When intermetallic Mn₂FeZn [Pmm2] is calculated with r²SCAN with spin–orbit coupling, the magnetocrystalline anisotropy coefficient is 1.18 MJ/m³ and the MAE is 0.13 meV per magnetic atom.
We ran r²SCAN with spin–orbit coupling on MnSbS2Br [C2/m] and found that its magnetocrystalline anisotropy coefficient is 0.19 MJ/m³ and its MAE is 0.13 meV per magnetic atom.
When Zr₂CoPdCu₂In₂ [P4̄m2] is calculated with r²SCAN with spin–orbit coupling, the magnetocrystalline anisotropy coefficient is 0.016 MJ/m³ and the MAE is 0.013 meV per magnetic atom.
When Sr₃MgRu₂O₉ (strontium magnesium ruthenium oxide) [P3̄m1] is calculated with r²SCAN with spin–orbit coupling, the magnetocrystalline anisotropy coefficient is 0.25 MJ/m³ and the MAE is 0.14 meV per magnetic atom.